Computed values

r²SCAN run on RbAu(SO4)2 (P-1) finished: C11 = 57.2 GPa, C12 = 10.4 GPa, C13 = 19.0 GPa, C22 = 28.6 GPa, C23 = 14.9 GPa, C33 = 48.5 GPa
r²SCAN run on rhodium selenide Rh2Se3 (Pbcn) finished: C44 = 93.9 GPa, C55 = 51.8 GPa, C66 = 59.7 GPa
r²SCAN run on intermetallic Y2RhAu3Al4 (P-4m2) finished: C11 = 158 GPa, C12 = 73.0 GPa, C13 = 104 GPa, C33 = 168 GPa, C44 = 53.8 GPa, C66 = 26.8 GPa
r²SCAN run on BaAgF6 (P-1) finished: C11 = 83.3 GPa, C12 = 25.0 GPa, C13 = 33.2 GPa, C22 = 60.9 GPa, C23 = 37.0 GPa, C33 = 58.0 GPa
r²SCAN run on Cu3FeS4 (I-42m) finished: C11 = 105 GPa, C12 = 76.1 GPa, C13 = 76.4 GPa, C33 = 101 GPa, C44 = 29.6 GPa, C66 = 31.0 GPa
r²SCAN run on Pd4Ag3Sb (I4/mmm) (remark: elastically unstable) finished: C11 = 228 GPa, C12 = 62.5 GPa, C13 = 121 GPa, C33 = 172 GPa, C44 = 55.0 GPa, C66 = -4.5 GPa
r²SCAN run on nickel tin antimonide Ni2SnSb (P-6m2) finished: C11 = 192 GPa, C12 = 103 GPa, C13 = 90.4 GPa, C33 = 200 GPa, C44 = 82.7 GPa
r²SCAN run on magnesium nickel silicide MgNiSi2 (P21/m) finished: C44 = 89.3 GPa, C55 = 15.4 GPa, C66 = 47.9 GPa, C15 = 3.9 GPa, C25 = 11.0 GPa, C35 = 13.0 GPa
r²SCAN run on intermetallic MnNiPtZn (I-4m2) finished: C11 = 227 GPa, C12 = 134 GPa, C13 = 151 GPa, C33 = 230 GPa, C44 = 102 GPa, C66 = 95.6 GPa
r²SCAN run on intermetallic Ti2CoZn (P4/mmm) finished: C11 = 208 GPa, C12 = 94.6 GPa, C13 = 112 GPa, C33 = 182 GPa, C44 = 96.5 GPa, C66 = 76.8 GPa
r2SCAN+rVV10 run on palladium oxide PdO2 (R-3m) finished: C11 = 323 GPa, C12 = 97.3 GPa, C13 = 35.3 GPa, C33 = 57.7 GPa, C44 = 17.7 GPa, C14 = -3.8 GPa
r²SCAN run on copper silicide Cu2Si (C2/c) finished: C46 = 1.6 GPa
r²SCAN run on Hf2TiC3 (P-3m1) finished: C11 = 499 GPa, C12 = 120 GPa, C13 = 124 GPa, C33 = 492 GPa, C44 = 192 GPa, C14 = 3.7 GPa
r2SCAN+rVV10 run on intermetallic La3Pd3Bi4 (I-43d) finished: C11 = 107 GPa, C12 = 60.5 GPa, C44 = 22.1 GPa
r²SCAN run on AlF3 (Pm-3m) finished: C11 = 324 GPa, C12 = 42.6 GPa, C44 = 59.2 GPa
r²SCAN run on intermetallic IrCu8 (I4/mmm) finished: C11 = 295 GPa, C12 = 92.9 GPa, C13 = 160 GPa, C33 = 218 GPa, C44 = 94.0 GPa, C66 = 22.7 GPa
r²SCAN run on Ba2SrAl2Si2 (Immm) finished: C44 = 20.0 GPa, C55 = 15.8 GPa, C66 = 33.5 GPa
r²SCAN run on calcium zinc germanide Ca2Zn6Ge3 (P-62m) finished: C11 = 143 GPa, C12 = 51.2 GPa, C13 = 21.5 GPa, C33 = 142 GPa, C44 = 33.7 GPa
r2SCAN+U run on wolframite-type MoMnO4 (P2/c) finished: C44 = 46.3 GPa, C55 = 70.9 GPa, C66 = 24.6 GPa, C15 = 6.5 GPa, C25 = -10.5 GPa, C35 = 13.6 GPa
r²SCAN run on intermetallic Hf6Co23 (Fm-3m) finished: C11 = 277 GPa, C12 = 133 GPa, C44 = 110 GPa
r²SCAN run on Cu6MgO8 (Fm-3m) finished: C11 = 206 GPa, C12 = 120 GPa, C44 = 37.3 GPa
r2SCAN+rVV10 run on TaNi2S3 (P21/m) finished: C44 = 58.0 GPa, C55 = 30.6 GPa, C66 = 24.2 GPa, C15 = 11.6 GPa, C25 = 16.9 GPa, C35 = 43.7 GPa
r²SCAN run on intermetallic La3Mg2Ni4 (C2/m) finished: C46 = -2.3 GPa
r2SCAN+U run on lutetium chromium oxide LuCrO3 (Pnma) finished: C44 = 89.7 GPa, C55 = 124 GPa, C66 = 125 GPa
r2SCAN+rVV10 run on sodium scandium chloride NaScCl4 (Pbcn) finished: C44 = 12.7 GPa, C55 = 14.1 GPa, C66 = 8.0 GPa
r²SCAN run on dyscrasite (Ag3Sb) (Pmm2) finished: C11 = 88.1 GPa, C12 = 69.9 GPa, C13 = 76.3 GPa, C22 = 128 GPa, C23 = 67.9 GPa, C33 = 90.0 GPa
r2SCAN+rVV10 run on barium calcium manganese selenide BaCaMnSe3 (Cmcm) (remark: elastically unstable) finished: C11 = 84.3 GPa, C12 = 31.9 GPa, C13 = 19.0 GPa, C22 = 64.6 GPa, C23 = 17.5 GPa, C33 = 64.5 GPa
r²SCAN run on Co2Pd2Pt3 (C2/m) finished: C44 = 123 GPa, C55 = 78.2 GPa, C66 = 107 GPa, C15 = -25.9 GPa, C25 = -10.4 GPa, C35 = 11.0 GPa
r²SCAN run on calcium gallium silicide Ca3Ga2Si4 (C2/m) finished: C44 = 45.9 GPa, C55 = 38.2 GPa, C66 = 38.2 GPa, C15 = -28.7 GPa, C25 = -13.6 GPa, C35 = -15.6 GPa
r2SCAN+rVV10 run on holmium silver telluride HoAgTe2 (P-421m) finished: C11 = 72.2 GPa, C12 = 35.1 GPa, C13 = 40.0 GPa, C33 = 67.1 GPa, C44 = 28.6 GPa, C66 = 40.2 GPa
r2SCAN+U run on Ta3V(PO4)6 (P1) finished: C45 = 0.2 GPa, C46 = -1.3 GPa, C56 = -9.0 GPa
r²SCAN run on praseodymium rhenium oxide Pr3ReO8 (P21/c) finished: C46 = 19.4 GPa